[r2SCAN] MnGa4Al (I4/mcm), (110) surface (remark: on the first side of (110), next to Al, Ga and Mn): N₂ dissociation barrier relative to the adsorbed molecule at the r2SCAN level = 1.40 eV, N₂ dissociation barrier starting from the gas-phase molecule at the r2SCAN level = 1.20 eV, r2SCAN transition-state energy for N₂ dissociation = 1.200 eV
[r2SCAN] rhombohedral ordered Cs₀.₅K₀.₅ReO₄ (#166): K NQCC (absolute value) = 4.59 MHz, maximum potassium nuclear quadrupole resonance (NQR) frequency = 2.30 MHz, electric field gradient (EFG) V_zz at rhenium nuclei = 1.02 ×10²¹ V/m², Re-site field-gradient asymmetry parameter = 0.01, Re NQCC (absolute value) = 47.9 MHz, maximum rhenium nuclear quadrupole resonance (NQR) frequency = 14.4 MHz
[Boltzmann equation in r2SCAN] HfTe4 (P4/mcc): fraction of the phonon thermal conductivity carried by interband tunneling at 300 K (r2SCAN BTE) = 2.37 %, mean relative phonon linewidth at 300 K (r2SCAN) = 1.3 %
[r2SCAN] hexagonal FeTaB₄ (#191): Fe-site μ_spin magnitude (incl. SOC) = 2.76 μB
[r2SCAN] tetragonal CoMnCaBaO₅ (#139), under uniaxial strain of +1% in the [001] direction: mean ε_trans = -0.015 %
[r2SCAN with HSE06 band edges] amorphous SiO₂ covered by Fe₃Al (remark: a learned potential made the glass; doubtful): p-type barrier height = 5.304 eV
[r2SCAN] triclinic lanthanum(III) hypophosphite (#2), (101)-oriented surface, top layer H (out of H₂O), then PO, H, H, H, HO (out of H₂O) and PO: direction-averaged surface stress (tensile positive) = 0.2 N/m
[r2SCAN shifted to the HSE06 gap] triclinic VPdCaO₅ (#2): principal index of refraction at λ = 589 nm with vibration direction 24° from c = 1.83, n (λ = 589 nm, E at 48° to a) = 2.27, n(589 nm) at 12° from the b axis = 2.53
[r2SCAN+rVV10] monoclinic TaTiF (#8): volume-normalized absorption cross section of a small nanosphere in water (400–700 nm) = 16 μm²/μm³, volume-normalized absorption cross section of a small nanosphere in water (700–1350 nm) = 6.9 μm²/μm³
[PBEsol+DMFT] tetragonal Ru₂LuB₂ (#139): highest long-lived on-site d-electron moment in the paramagnetic (PM) phase = 0.084 μB, maximum equal-time d-shell moment = 1.485 μB, mass enhancement m*/m = 1.096
[r2SCAN with spin–orbit coupling] orthorhombic CuYBaS₃ (#63): intrinsic a-axis thermopower at 900 K = -452 μV K⁻¹, undoped thermopower at 900 K with ∇T along b = -559 μV K⁻¹, S_c (undoped, 900 K) = -315 μV K⁻¹
[r2SCAN] monoclinic gallia (#12), interstitial carbon diffusion, β-phase, 4+ charge state: migration barrier height along [0 1 0] = 1.43 eV, upper bound on the migration barrier in the (0 0 1) plane = 1.91 eV, upper bound to the energy barrier for migration in three dimensions = 2.13 eV
[r2SCAN+rVV10] Cs2SiSe3 (C2/m): elastic constant C44 = 5.2 GPa, elastic constant C55 = 10.0 GPa, elastic constant C66 = 2.4 GPa, elastic constant C15 = 6.8 GPa, elastic constant C25 = 0.1 GPa, elastic constant C35 = -0.5 GPa
[r2SCAN+rVV10] tetragonal SnLa₅Sb₄ (#87): Fermi-level density of states g(E_F) in the presence of SOC = 0.46 per eV per atom
[r2SCAN] CaSe (P63/mmc): volumetric mass density = 3.76 g/cm3, decomposition energy ΔE_d (compound minus competing phases) = 39 meV atom⁻¹, cohesive energy (E_coh) = 4.59 eV per atom [experiment: CaSe (Fm-3m): density 3.806 g/cm³, cohesive energy 191 kcal/mol (298 K)]
[HSE06 with spin–orbit coupling] tetragonal TiBa₂Si₂O₈ (#100), holes: absolute Seebeck coefficient S(T = 300 K) at doping level N = 1e+18 cm⁻³ = 756 μV K⁻¹, absolute Seebeck coefficient S(T = 300 K) at doping level N = 1e+19 cm⁻³ = 557 μV K⁻¹, absolute Seebeck coefficient S(T = 300 K) at doping level N = 1e+20 cm⁻³ = 359 μV K⁻¹, absolute Seebeck coefficient S(T = 300 K) at doping level N = 1e+21 cm⁻³ = 158 μV K⁻¹
[r2SCAN+rVV10] C8H6ClI (P1): E_form = 0.0 eV per atom
[r2SCAN+rVV10 with dielectric-dependent hybrid r2SCAN band edges] P-4m2 InGaP2(100) [zincblende (110)] on P-4m2 InGaAs2(100) [zincblende (110)] (remark: not checked against measurements): hole barrier from the film into the substrate = -0.54 eV, electron barrier from the substrate into the film = 0.77 eV
[r2SCAN+rVV10 with HSE06 band edges] rhombohedral CuSbS₃ (#148), sulfur vacancy defect (Vac_S), Δμ at the growth limit of lowest defect ΔH_f: charge-state +2 formation energy (E_F at the VB maximum) = 0.61 eV, charge-state +1 formation energy (E_F at the VB maximum) = 1.06 eV, charge-state 0 formation energy (E_F at the VB maximum) = 1.60 eV, charge-state -1 formation energy (E_F at the VB maximum) = 2.61 eV, charge-state -2 formation energy (E_F at the VB maximum) = 3.87 eV
[r2SCAN+rVV10] NaSrYCl6 (P-31c): electron density-of-states effective mass = 4.7 m_0, N_C (300 K) = 2.6e+20 cm^-3, energy distance from the lowest conduction band to the next = 0.00 eV, hole effective mass = 2.6 m_0, hole DOS effective mass = 3.1 m_0, effective density of states in the valence band at 300 K = 1.4e+20 cm^-3
[r2SCAN] rhombohedral Ni₇Co₂Y₃ (#166): per-atom electron population of the occupied Y(4d) states = 2.3, E_F-referenced center of mass of the occupied Y 4d partial DOS = -2.68 eV, per-atom electron population of the occupied Co(3d) states = 7.8, E_F-referenced center of mass of the occupied Co 3d partial DOS = -2.62 eV, per-atom electron population of the occupied Ni(3d) states = 8.8, E_F-referenced center of mass of the occupied Ni 3d partial DOS = -2.09 eV
[HSE06] tetragonal ordered Sn₀.₅Ge₀.₅O₂ (#109): theoretical minimum direct energy gap = 3.15 eV, theoretical SOC-corrected band gap = 3.16 eV, volumetric mass density = 6.63 g/cm3, decomposition energy ΔE_d (compound minus competing phases) = 50 meV atom⁻¹
[AM05] orthorhombic Nb₃Si (#59): DOS within ~0.4 eV of E_F = 0.765 states/eV per atom
[r2SCAN+rVV10, from the Fermi surface] tetragonal Cd₂HgAg₂ (#139): mean plasma frequency = 8.11 eV